Computed values

triclinic Ba2SmMoO6 (P-1, no. 2) by r2SCAN+U shifted to the HSE06 gap (remark: 4f levels left out) => calculated absorption onset energy minus bandgap 1.83 eV, absorption threshold for vertical transitions at α = 10 μm⁻¹ 3.12 eV, direct optical absorption coefficient α at λ = 589 nm 0.48 per μm, ideal solar cell efficiency for a 0.5 μm thick absorber with direct absorption only 11.5 %
tetragonal ErBi2O4Cl (P4/mmm, no. 123), zirconium substitutional on erbium by HSE (remark: 4f levels left out) => (0/1+) level relative to the valence band maximum 2.45 eV, (0/1+) level's depth below the conduction band minimum 0.00 eV